Simulation summary

When Mg4ZnCdO6 (C2, monoclinic) is calculated with r2SCAN, the unit cell volume (24 atoms) is 241.5 Å³ and the volume per atom is 10.06 Å³.